potassium borohydride (P42/nmc), Li interstitial (Li(i)), reservoirs: phases into which the host would decompose; r2SCAN with HSE06 band edges (remark: further charges may be stable); E_form at the VBM (q = +1): -4.05 eV
WPd4Pt4 (I4/mmm); r2SCAN; intensity reflection coefficient at 450 nm: 70 %; intensity reflection coefficient at 550 nm: 69 %; intensity reflection coefficient at 633 nm: 70 %; intensity reflection coefficient at 650 nm: 70 %
CsPuP2S7 (P21/c); r2SCAN+rVV10; P–S nearest-neighbor distance: 2.01 Å; Pu–S nearest-neighbor distance: 2.87 Å; Cs–S nearest-neighbor distance: 3.46 Å
Rh4Zn2GaSi (P4/mmm); r2SCAN; average Rh Bader charge: -0.62 e; average Zn Bader charge: 0.55 e; average Ga Bader charge: 0.64 e; average Si Bader charge: 0.75 e